{"compound": "NaBeB3O6", "space_group": "No. 33", "system": "(110) facet, terminated by O over Na, from the bulk band edges", "method": "HSE06", "surface electron affinity (EA) [eV]": 1.51}
{"compound": "BeSe", "space_group": "P42/mnm", "system": "(001) surface, ending in BeSe over BeSe, from the bulk band edges", "method": "HSE06", "surface electron affinity (EA) [eV]": 2.57}
{"compound": "V4SiSe4S4", "space_group": "No. 216", "system": "(110) facet, terminated by half a layer of Se2S2 over V, V2SiSe2S2, V and Se2S2, from the bulk band edges", "method": "r2SCAN", "surface electron affinity (EA) [eV]": 5.06}
{"compound": "BaYAgSe2S", "space_group": "No. 63", "system": "(011) facet, terminated by Ag over Se, from the bulk band edges", "method": "r2SCAN+rVV10", "surface electron affinity (EA) [eV]": 3.74}
{"compound": "CoI3 (cobalt iodide)", "space_group": "No. 12", "system": "nanosheet, 2 layers", "method": "r2SCAN+rVV10", "surface electron affinity (EA) [eV]": 4.68}
{"compound": "double perovskite Sr2CaTeO6", "system": "(001) facet, terminated by 2 O over CaTe, from the bulk band edges", "method": "HSE06", "surface electron affinity (EA) [eV]": 1.28}
{"compound": "shandite Co3InSnS2", "system": "(0001) facet, terminated by half a layer of In over S, from the bulk band edges", "method": "HSE06", "surface electron affinity (EA) [eV]": 3.97}
{"compound": "KRhSe2 (potassium rhodium selenide)", "space_group": "No. 164", "system": "(10-10) facet, 9.9 Å film", "method": "TASK", "surface electron affinity (EA) [eV]": 3.08}
{"compound": "SrBi2O4", "space_group": "R-3m", "system": "sheet, 2 layers", "method": "rev-vdW-DF2", "surface electron affinity (EA) [eV]": 2.21}
{"compound": "barium cuprate", "space_group": "No. 152", "system": "(10-10) facet, 6.5 Å film", "method": "r2SCAN+rVV10", "surface electron affinity (EA) [eV]": 2.21}
{"compound": "Al2AsP", "space_group": "No. 122", "system": "(102) facet, terminated by Al2AsP over Al2AsP, from the bulk band edges", "method": "r2SCAN", "surface electron affinity (EA) [eV]": 3.94}
{"compound": "SrZnO2", "space_group": "Pnma", "system": "(010) surface, 6.6 Å film", "method": "r2SCAN+D4", "surface electron affinity (EA) [eV]": 2.94}